According to DFT-PBE, K2S2O7 (Cm) has a unit cell volume of 412.3 Å³ and a number of atoms in the cell of 22.

At the DFT-PBEsol level, CsAg2PS4 (C2) shows a unit cell volume (16 atoms) of 423.2 Å³.

At the MACE-MPA-0 (machine-learned potential) level, SrPbHgO2Cl2 (Cm) shows a volume of the conventional unit cell (14 atoms) of 323.7 Å³.

According to SevenNet-0+D3(BJ) (machine-learned potential), LiTaO2 (P63/mmc) has a cell volume (Z = 2) of 75.62 Å³.

According to N12, In5GaAs2P2Sb2 (C2) has a volume of the conventional unit cell (24 atoms) of 672.9 Å³.

At the r²SCAN+rVV10 level, BaSr3Zn4Sn19 (R3) shows a conventional cell volume (hexagonal axes, 81 atoms) of 2472 Å³ and a volume per atom of 30.52 Å³.

At the r²SCAN+rVV10 level, C7H4OCl2 (P2_1) shows a unit cell volume (Z = 2) of 337.4 Å³.

At the DFT-PBEsol level, MnCoLiAu6 (Cm) shows a cell volume (Z = 2) of 278.9 Å³.

According to DFT-r2SCAN, Li2NiGa4 (P4/mmm) has a cell volume V of 106.6 Å³ and a number of atoms in the cell of 7.

At the DFT-r2SCAN level, ordered Ni4Ga0.5Al0.5 (P4/mmm) shows a unit cell volume (20 atoms) of 218.6 Å³ and a volume per atom of 10.93 Å³.

At the DFT-r2SCAN level, ordered GaP0.75Sb0.25 (I-42m) shows a volume of the conventional unit cell (16 atoms) of 354.3 Å³.

At the DFT-r2SCAN level, LiZnPtSn (F-43m) shows a volume of the unit cell of 254.0 Å³ and a number of atoms in the cell of 16.

At the DFT-PBEsol level, IrSbTe (P2_13) shows a volume of the unit cell (12 atoms) of 262.5 Å³.

At the DFT-r2SCAN level, Ag8Ga3 (C2/m) shows a unit cell volume of 372.3 Å³ and a number of formula units Z of 2.

At the vdW-DF-cx level, SbAs3Se6 (P-1) shows a cell volume V of 498.8 Å³ and a number of formula units Z of 2.

According to DFT-PBEsol, WRh2Ga (I4/mmm) has a unit cell volume (8 atoms) of 112.5 Å³.